First-principles data

Ni₆CuAgAl₄ in I4/mmm was studied in PBEsol, where its cell volume V (Z = 2) equals 284.6 Å³.
Within PBEsol, Ta₃W₂Mo in P2/m is found to have a cell volume V (Z = 1) of 98.84 Å³ and a volume per atom of 16.47 Å³.
Within r2SCAN, Hf₁₂Sn₃TcO₃₂ in C2 is found to have a cell volume V (96 atoms) of 1163 Å³.
Within r2SCAN, Mg₂Ni₉O₁₃ in Cm is found to have a cell volume V of 436.3 Å³, a number of formula units Z of 2 and a volume per atom of 9.090 Å³.
Si₄GeC₂Sn in Pm was studied in PBEsol, where its cell volume V equals 130.2 Å³, its number of formula units Z equals 1 and its volume per atom equals 16.27 Å³.
Within r²SCAN+U, ErVO₄ in I4₁/amd is found to have a cell volume V of 310.8 Å³ and a number of formula units Z of 4.
Cs2AgLaCl6 in Fm-3m was studied in WC, where its cell volume V (Z = 4) equals 1275 Å³.
Zr₂AuZn in I4/mmm was studied in r2SCAN, where its cell volume V equals 151.1 Å³ and its number of formula units Z equals 2.